DFT results

## α-quartz germanium dioxide in P3<sub>1</sub>21, (Hf<sub>Ge</sub> + N<sub>O</sub>) complex
HSE06 results
remark: the host may rearrange around Hf_Ge–N_O(+2)
net spin moment at charge +2: 1 μ_B

## Ti<sub>4</sub>GaAl in C2/m
r2SCAN results
Fermi-level density of states: 0.47 per eV per atom